DFT results

| Crystal | Symmetry | Functional | Remark | Magnetic moment [μB/formula unit] |
|---|---|---|---|---|
| Ga1 V1 Zn1 | P63/mmc | r2SCAN+D3(BJ) | another spin order may be lower | 1.53 |
| Cr1 I1 S4 Sb2 | C2/m | r2SCAN+rVV10 | - | 0.00 |
| ZrWS5 | P1 | r2SCAN+rVV10 | - | 0.00 |
| Ge1 Mn1 Na1 O4 | Cmcm | r2SCAN meta-GGA | another spin order may be lower | 4.00 |
| ScCo2 | P63/mmc | r2SCAN meta-GGA | - | 2.44 |
| La1 Li2 Mg1 | Cmcm | r2SCAN meta-GGA | - | 0.00 |
| O5 Rb1 V2 | Cc | r2SCAN+U | - | 0.00 |
| LaTc2P2 | I4/mmm | r2SCAN meta-GGA | - | 0.00 |
| Fe1 Mg1 O4 | Pnc2 | GGA-PBEsol | another spin order may be lower | 2.00 |
| Ga1 Ge1 V1 | Fdd2 | r2SCAN+rVV10 | - | 0.00 |
| TlBO2 | P-1 | r2SCAN meta-GGA | - | 0.00 |
| Pt1 Si1 V1 | F-43m | vdW-DF2 | another spin order may be lower | 1.00 |